HfNiSi3 (Cmmm) | r2SCAN | unit cell volume: 293.9 Å³ | number of formula units Z: 4
Ag2InSn (Cmmm) | PW91 | unit cell volume (8 atoms): 175.1 Å³
In3P2Sb (P3m1) | PBE | unit cell volume: 177.2 Å³ | number of formula units Z: 1
ZrTa4Mo (Amm2) | TM | unit cell volume: 217.1 Å³ | number of formula units Z: 2
MnFeCoPd (P4mm) | r2SCAN (remark: doubtful: it relaxed to a cell whose proportions differ from the given one's by over 8%) | unit cell volume: 52.67 Å³ | number of atoms in the cell: 4
Ta5Mo (P4/mmm) | MS-PBEl | unit cell volume (6 atoms): 103.9 Å³ | volume per atom: 17.31 Å³
CuCPS (Pm) | r2SCAN | unit cell volume: 149.0 Å³ | number of formula units Z: 2
HfCoNiSi3 (R3m) | HSE06 | unit cell volume (hexagonal axes, Z = 3): 258.6 Å³ | volume per atom: 14.36 Å³
TaGeSi (Fdd2) | PBEsol | unit cell volume (Z = 8): 364.8 Å³
Ta3AlC (Pm-3m) | LAK | unit cell volume: 79.80 Å³ | number of formula units Z: 1 | volume per atom: 15.96 Å³
Cu2ZnSnSe3S (P1) | r2SCAN | unit cell volume (8 atoms): 177.9 Å³
CaMg7O8 (P3m1) | r2SCAN+D3(BJ) | unit cell volume: 195.3 Å³ | number of formula units Z: 1
Zn4TeSSe2 (P1) | PBEsol | unit cell volume: 364.5 Å³ | number of formula units Z: 2
TaSTe (F-43m) | PET-MAD-S 1.6 (machine-learned potential) | unit cell volume (Z = 16): 1182 Å³
OsCl3F (Pmma) | r2SCAN+rVV10 | unit cell volume (10 atoms): 204.8 Å³
Na3Ni2O6 (C2/m) | r2SCAN | unit cell volume (22 atoms): 222.4 Å³